{"formula": "CaMnIrSi2", "sg": "#119", "xc": "DFT (r2SCAN)", "principal EFG component V_zz at the Ca site [×10²¹ V/m²]": -1.56, "asymmetry parameter of the electric field gradient at Ca": 0.00, "Ca NQCC (absolute value) [MHz]": 1.54, "highest ν_NQR(Ca) [MHz]": 0.331, "asymmetry parameter of the electric field gradient at Mn": 0.00}
{"formula": "InNpO4", "sg": "#65", "xc": "r2SCAN+U", "principal EFG component V_zz at the In site [×10²¹ V/m²]": 9.87, "asymmetry parameter of the electric field gradient at In": 0.83, "In NQCC (absolute value) [MHz]": 184, "highest ν_NQR(In) [MHz]": 28.9}